We ran DFT-r2SCAN on As2AuSn (space group C2/m, #12) and found that its absorption of a small sphere in water (400 to 700 nm) is 13 μm²/μm³ and its absorption of a small sphere in water (700 to 1350 nm) is 5.4 μm²/μm³.
When Rb4SrU3S12 (space group Im-3m) is calculated with r2SCAN shifted to the HSE06 gap+SOC, the direct absorption at 589 nm is 21 per μm and the efficiency of an ideal solar cell 0.5 μm thick by direct absorption is 30.1 %.
When Br6LiSn2Tl (space group R3, #146) is calculated with r2SCAN+rVV10, the mean Bader charge (Li) is 0.92 e, the mean Bader charge (Tl) is 0.69 e, the mean Bader charge (Sn) is 1.18 e and the mean Bader charge (Br) is -0.66 e.
When Co4MgY (space group F-43m, #216) is calculated with DFT-r2SCAN, the states at the Fermi level per eV per atom of its element (Y 4d) is 0.44 and the states at the Fermi level per eV per atom of its element (Co 3d) is 1.32.
When holes in CsAu3S2 (space group P-3m1) is calculated with HSE06+SOC, the Seebeck coefficient at 900 K (doping 1e+18 per cm³) is 637 μV/K, the Seebeck coefficient at 900 K (doping 1e+19 per cm³) is 440 μV/K, the Seebeck coefficient at 900 K (doping 1e+20 per cm³) is 248 μV/K and the Seebeck coefficient at 900 K (doping 1e+21 per cm³) is 96 μV/K.
We ran DFT-r2SCAN on Mn2IrPt5 (space group Pbam) and found that its computed band gap with spin-orbit coupling is 0.00 eV.
When Rh2SiZn2 (space group P4/mbm, #127) is calculated with DFT-r2SCAN, the field gradient Vzz (Si) is 8.60 ×10²¹ V/m² and the field gradient's asymmetry (Si) is 0.00.
We ran DFT-r2SCAN on scheelite-type IKO4 and found that its highest phonon frequency is 884 cm-1, its highest longitudinal phonon frequency at gamma is 884 cm-1, its mean phonon frequency is 329 cm-1, its Debye temperature of the mean phonon frequency is 631 K, its widest phonon gap is 463 cm-1 and its zero point energy is 61.1 meV/atom.
When P4Pd4Y3 (space group Immm, #71) is calculated with DFT-r2SCAN, the states at the Fermi level is 0.39 per eV per atom.
We ran PBEsol+DMFT at 600 K with a fixed double counting, paramagnetic on NiPd5 (space group P-6m2, #187) (double counting: fixed, bands: pbesol, kelvin: 600) and found that its paramagnet's gap by DMFT is 0.0 eV, its mass enhancement by DMFT is 1.52, its electronic heat capacity coefficient γ by DMFT, per formula unit is 47.8 mJ/(mol K²), its paramagnet's largest lasting local moment along one axis by DMFT is 0.65 μB and its largest instantaneous local moment along one axis by DMFT is 1.09 μB.
When MgPd2Ga2 (space group P4/mbm) is calculated with DFT-r2SCAN, the mean Bader basin volume (Mg) is 6.6 Å³, the mean Bader basin volume (Pd) is 20.9 Å³ and the mean Bader basin volume (Ga) is 15.4 Å³.
We ran DD-RSH-CAM on a missing antimony atom in Al2GaSb3 (space group Cc, #9) (site 4a at 0.12 0.08 0.37) (remark: further charges may be stable) and found that its transition level above valence band (-1/-3) is 1.11 eV.
When C10H6Ga2F4N4 (space group C2/m) is calculated with SCAN0, the computed band gap is 5.84 eV.
When WLi6 (space group Fm-3m) is calculated with OFR2 (remark: doubtful: a missing or small moment may come from starting with too little spin, or none), the formation energy is 0.79 eV per atom.
We ran r2SCAN+rVV10 on Sr2IrSi (space group R3m) and found that its states at the Fermi level is 0.81 per eV per atom.
When Co3SnTa2 (space group P6_3/mmc, #194) is calculated with DFT-HSE06 (remark: doubtful: it includes the strain energy of another functional's geometry), the formation energy is 0.26 eV per atom.